With GGA-PBEsol, we obtain for Cd₂Zn₅Te₇ (space group R3m, no. 160) a cell volume (hexagonal axes) of 1244 Å³ and a number of atoms in the cell of 42.

With GGA-PBEsol, we obtain for IrRhZnAl (space group F4̄3m, no. 216) a volume of the unit cell (Z = 4) of 211.6 Å³.

With GGA-PBEsol, we obtain for Zn2Ga2C3 (space group R3m) a volume of the unit cell (hexagonal axes) of 255.5 Å³ and a number of atoms in the cell of 21.

Calculations on Zr₂TiPt (space group P4/mmm, no. 123) with PET-OMAD-S (machine-learned potential) yield a unit-cell volume (4 atoms) of 74.46 Å³.

With r²SCAN+D3(BJ), we obtain for H6SeSBr2 (space group R3m) (remark: doubtful: it relaxed to a cell whose proportions differ from the given one's by over 8%) a cell volume (hexagonal axes) of 465.5 Å³ and a number of formula units Z of 3.

Calculations on KTiO₃ (space group C2/m, no. 12) with r²SCAN yield a volume of the conventional unit cell (20 atoms) of 246.4 Å³.

Calculations on silver(I) metaphosphate (AgPO₃) (space group Fd3̄m, no. 227) with r²SCAN+D3(BJ) yield a unit cell volume (80 atoms) of 766.2 Å³.

With r²SCAN, we obtain for MgCoAs (space group Pnma, no. 62) a volume of the conventional unit cell of 175.9 Å³ and a number of atoms in the cell of 12.

With GAM, we obtain for IrAl₈ (space group I4/mmm, no. 139) a cell volume of 268.1 Å³ and a number of formula units Z of 2.

With PET-OMAD-S (machine-learned potential), we obtain for Ti₃Ru₂Zn (space group P4/mmm, no. 123) a cell volume of 86.54 Å³, a number of atoms in the cell of 6 and a volume per atom of 14.42 Å³.

Calculations on NbSe₂Cl₂ (space group P1̄, no. 2) with vdW-DF-cx yield a unit cell volume of 234.3 Å³ and a number of formula units Z of 2.

Calculations on Nb2W4Mo3 (space group P-3m1) with r²SCAN yield a conventional cell volume (9 atoms) of 145.8 Å³.

With r²SCAN, we obtain for Cm2Au2In (space group P4/mbm) a conventional cell volume (10 atoms) of 246.3 Å³.

With HSE, we obtain for Ga2PSb (space group I-42d) a cell volume of 387.9 Å³ and a number of atoms in the cell of 16.

Calculations on AlNbO4 (space group I-4m2) with GGA-PBE yield a unit cell volume of 141.6 Å³, a number of formula units Z of 2 and a volume per atom of 11.80 Å³.

Calculations on ZrSn₂ (space group Cmcm, no. 63) with MACE-MPA-0 (machine-learned potential) yield a volume of the conventional unit cell (Z = 4) of 277.0 Å³ and a volume per atom of 23.08 Å³.

Calculations on rock-salt TiC (space group Fm-3m) with GGA-PBEsol yield a unit cell volume (Z = 4) of 79.22 Å³ and a volume per atom of 9.902 Å³.

With r²SCAN, we obtain for IrSi₃As₃ (space group Cm, no. 8) a conventional cell volume of 259.6 Å³, a number of formula units Z of 2 and a volume per atom of 18.54 Å³.

With r²SCAN+D3(BJ), we obtain for Nb₂Pt₂S₆TeSe (space group Cm, no. 8) a volume of the unit cell of 484.5 Å³ and a number of atoms in the cell of 24.

With HSEsol, we obtain for CsNaHgCl₄ (space group I4̄, no. 82) a unit-cell volume (14 atoms) of 480.6 Å³ and a volume per atom of 34.33 Å³.

With GGA-PBEsol, we obtain for Rb2ThAu2Se4 (space group C2/m) a unit cell volume of 499.3 Å³, a number of atoms in the cell of 18 and a volume per atom of 27.74 Å³.

With r²SCAN+rVV10, we obtain for CdSe₂ (space group Pnnm, no. 58) a conventional cell volume of 150.5 Å³ and a number of atoms in the cell of 6.

Calculations on Cs₆TlPb₈ (space group R3̄, no. 148) with r²SCAN+rVV10 yield a volume of the conventional unit cell (hexagonal axes, 45 atoms) of 2180 Å³.

Calculations on ordered EuSe₁.₅S₀.₅ (space group Imm2, no. 44) with GGA-PBEsol yield a unit cell volume (12 atoms) of 301.1 Å³.